Computed values

Within PET-OMAD-S (machine-learned potential), Ir1 Na1 S2 (R-3m, No. 166) is found to have a lowest optical phonon at the zone centre (negative if imaginary) of 123.0 cm⁻¹, a mean lattice thermal conductivity at 300 K of 11.77 W/(m K), a lattice thermal conductivity across the c axis at 300 K of 16.98 W/(m K), a lattice thermal conductivity along the c axis at 300 K of 1.350 W/(m K) and a mean lattice thermal conductivity at 300 K with a single isotope of each element of 11.83 W/(m K). As1 Bi3 Ga3 In1 (Amm2, No. 38) was studied in DFT (PBEsol), where its lowest optical phonon at the zone centre (negative if imaginary) equals 26.01 cm⁻¹. MnAl (Pm-3m) (-1.6% biaxial strain in the (110) plane) was studied in optPBE-vdW, where its lowest optical phonon at the zone centre (negative if imaginary) equals 319.6 cm⁻¹. Cu2CdSiSSe3 (Cm) (-1.6% uniaxial strain along [100]) was studied in DFT (PBEsol), where its lowest optical phonon at the zone centre (negative if imaginary) equals 46.32 cm⁻¹. Nb1 O4 Pb2 (I4/mmm, No. 139) was studied in DFT (PBEsol), where its lowest optical phonon at the zone centre (negative if imaginary) equals -36.15 cm⁻¹. Within HSE06+D3, S2 Se4 Zr3 (R3, No. 146) (under uniaxial strain of -1% in the [0001] direction) is found to have a lowest optical phonon at the zone centre (negative if imaginary) of 65.73 cm⁻¹. Within MACE-MPA-0 (machine-learned potential), Ag2HgGeTe4 (I-4) (+1.5% biaxial strain in the (001) plane) is found to have a lowest optical phonon at the zone centre (negative if imaginary) of 26.86 cm⁻¹. C1 Ge3 Si3 Sn1 (P3m1, No. 156) was studied in hybrid DFT (HSE06), where its lowest optical phonon at the zone centre (negative if imaginary) equals 62.53 cm⁻¹. Bi3 Sb1 Se2 Te4 (R3m, No. 160) was studied in HSE06+D3(BJ), where its lowest optical phonon at the zone centre (negative if imaginary) equals 21.61 cm⁻¹. Within DFT (PBEsol), Al1 Cu1 Ru2 (Fm-3m, No. 225) is found to have a lowest optical phonon at the zone centre (negative if imaginary) of 154.9 cm⁻¹. ordered In$_{0.4}$Ga$_{0.6}$N (I-4m2, No. 119) was studied in DFT (PBEsol), where its lowest optical phonon at the zone centre (negative if imaginary) equals 85.17 cm⁻¹. Hf1 N6 Zr5 (P4/mmm, No. 123) was studied in PET-OMat-S (machine-learned potential), where its lowest optical phonon at the zone centre (negative if imaginary) equals 79.16 cm⁻¹. Within DFT (r2SCAN), cubic Mg$_{2}$Si (under uniaxial strain of -1% in the [111] direction) is found to have a lowest optical phonon at the zone centre (negative if imaginary) of 267.6 cm⁻¹. S1 Sc2 (I4/mmm, No. 139) was studied in hybrid DFT (HSE06), where its lowest optical phonon at the zone centre (negative if imaginary) equals 124.2 cm⁻¹. Within PET-OMat-S (machine-learned potential), Sr4Sc4In3Ga (I4mm) (+1% uniaxial strain along [110]) is found to have a lowest optical phonon at the zone centre (negative if imaginary) of 60.14 cm⁻¹. Ga2 Te5 (I4/m, No. 87) (under uniaxial strain of +0.75% in the [100] direction) was studied in hybrid DFT (HSE06), where its lowest optical phonon at the zone centre (negative if imaginary) equals 63.93 cm⁻¹.